ErPdGe (space group Imm2) / DFT-PBE (remark: 4f moments left out) / total spin moment per formula unit: 0.00 μB
RbCdIn<sub>2</sub>P<sub>3</sub> (space group P3m1) / DFT-r2SCAN / total spin moment per formula unit: 0.00 μB
La<sub>2</sub>Rh<sub>4</sub>CoBi<sub>3</sub> (space group P-4m2) / DFT-PBEsol (remark: another spin order may be lower) / total spin moment per formula unit: 2.17 μB
VReCl<sub>6</sub> (space group P31m) / r²SCAN+U / total spin moment per formula unit: 0.00 μB